DFT results

With r2SCAN, we obtain for Hf₆BBi₂ (space group #189) a calculated band-gap energy (incl. SOC) of 0.00 eV.

Calculations on a chemically disordered alloy of WTe₀.₇₂₇S₁.₂₇₃ (space group #160) with HSE06 yield a calculated band-gap energy (incl. SOC) of 1.46 eV, a calculated smallest direct gap of 1.93 eV and a calculated E_g bowing factor of -0.19 eV.

With r2SCAN, we obtain for Ti5Sb3S (space group P63/mcm) a calculated band-gap energy (incl. SOC) of 0.00 eV.

Calculations on intermetallic In₈Sn₂Bi (space group #12) with r2SCAN yield a calculated band-gap energy (incl. SOC) of 0.00 eV.

Calculations on intermetallic Ta₃Mo₄Cr (space group #123) with r2SCAN yield a calculated band-gap energy (incl. SOC) of 0.00 eV.

Calculations on silver bismuth telluride (Ag₂BiTe₃) (space group #63) with r²SCAN+rVV10 yield a calculated band-gap energy (incl. SOC) of 0.00 eV.

Calculations on intermetallic EuAu₃In₃ (space group #59) with r2SCAN yield a calculated band-gap energy (incl. SOC) of 0.00 eV.

With r2SCAN, we obtain for Zr2InSb3 (space group P-4m2) a calculated band-gap energy (incl. SOC) of 0.00 eV.